Formula & Symmetry & Functional & Result \\
\hline
SnTe3 & P4/nmm & r2SCAN+rVV10 & shear modulus 11.9 GPa; Young's modulus 33.1 GPa; Poisson ratio 0.39; density 6.58 g/cm³; hydrostatic bulk modulus 47.8 GPa; universal anisotropy index 8.4 \\
CsRu(NH₃)₆(ClO₄)₂Cl₂ & R3̄ & r2SCAN+rVV10 & shear modulus 7.4 GPa; Young's modulus 20.0 GPa; Poisson ratio 0.35; density 2.44 g/cm³; hydrostatic bulk modulus 21.3 GPa; universal anisotropy index 1.9 \\
Fe₅Co₂ & I4/mmm & r2SCAN meta-GGA & shear modulus 102 GPa; Young's modulus 261 GPa; Poisson ratio 0.28; density 8.20 g/cm³; hydrostatic bulk modulus 195 GPa; universal anisotropy index 0.52 \\
Cs₃As₅O₉ & P31m & r2SCAN meta-GGA & shear modulus 8.8 GPa; Young's modulus 22.5 GPa; Poisson ratio 0.27; density 3.95 g/cm³; hydrostatic bulk modulus 16.6 GPa; universal anisotropy index 0.10 \\
VPdSi & Pnma & DFT (PBEsol) & shear modulus 64 GPa; Young's modulus 172 GPa \\
La2AgZn4Al3 & P-4m2 & r2SCAN meta-GGA & shear modulus 42.2 GPa; Young's modulus 107 GPa; Poisson ratio 0.27; density 5.98 g/cm³; hydrostatic bulk modulus 77.3 GPa; universal anisotropy index 0.40 \\
YZrSb & P4/nmm & r2SCAN+rVV10 & shear modulus 44.4 GPa; Young's modulus 114 GPa; Poisson ratio 0.29; density 6.61 g/cm³; hydrostatic bulk modulus 89.0 GPa; universal anisotropy index 0.96 \\
LiSr₃NbO₆ & R3̄c & DFT (PBEsol) & shear modulus 51 GPa; Young's modulus 132 GPa \\